According to r2SCAN+rVV10 with HSE06 band edges, a vertical HfS$_{2}$/GaS heterostructure of monolayers (remark: this method failed a lab check: barrier for holes) has a hole barrier from GaS into HfS$_{2}$ of 0.049 eV. At the r2SCAN+rVV10 with HSE06 band edges level, a vertical PtTeS/PtSSe heterostructure of monolayers (remark: this method failed a lab check: barrier for holes) shows a hole barrier from PtSSe into PtTeS of 0.257 eV. At the r2SCAN+rVV10 with HSE06 band edges level, a vertical CH/ZrSeS heterostructure of monolayers (remark: unreliable, as it has next to no gap; this method failed a lab check: barrier for holes) shows a hole barrier from ZrSeS into CH of -0.561 eV. According to r2SCAN+rVV10 with HSE06 band edges, PtTeS on WSi2N4 (remark: unreliable, as it has next to no gap; this method failed a lab check: barrier for holes) has a hole barrier from WSi$_{2}$N$_{4}$ into PtTeS of 0.698 eV. According to r2SCAN+rVV10 with HSE06 band edges, a vertical MoSi$_{2}$N$_{4}$/WTe$_{2}$ heterostructure of monolayers (remark: this method failed a lab check: barrier for holes) has a hole barrier from WTe$_{2}$ into MoSi$_{2}$N$_{4}$ of 1.31 eV. At the r2SCAN+rVV10 with HSE06 band edges level, a vertical InOBr/GaSe heterostructure of monolayers (remark: this method failed a lab check: barrier for holes) shows a hole barrier from GaSe into InOBr of 1.61 eV. At the r2SCAN+rVV10 with HSE06 band edges level, MoSe2 on HfNCl (remark: this method failed a lab check: barrier for holes) shows a hole barrier from HfNCl into MoSe$_{2}$ of -1.885 eV. At the r2SCAN+rVV10 with HSE06 band edges level, a vertical MoSi$_{2}$N$_{4}$/MoSTe heterostructure of monolayers (remark: this method failed a lab check: barrier for holes) shows a hole barrier from MoSTe into MoSi$_{2}$N$_{4}$ of 1.288 eV. At the r2SCAN+rVV10 with HSE06 band edges level, a vertical PtTeSe/PdSe$_{2}$ heterostructure of monolayers (remark: this method failed a lab check: barrier for holes) shows a hole barrier from PdSe$_{2}$ into PtTeSe of -0.418 eV. According to r2SCAN+rVV10 with HSE06 band edges, HfNCl on PtTeS (remark: this method failed a lab check: barrier for holes) has a hole barrier from PtTeS into HfNCl of 0.949 eV. At the r2SCAN+rVV10 with HSE06 band edges level, a vertical MoSSe/ZrSSe heterostructure of monolayers (remark: this method failed a lab check: barrier for holes) shows a hole barrier from ZrSSe into MoSSe of -0.691 eV. According to r2SCAN+rVV10 with HSE06 band edges, a vertical phosphorene/GeSe heterostructure of monolayers (remark: this method failed a lab check: barrier for holes) has a hole barrier from GeSe into phosphorene of 0.352 eV.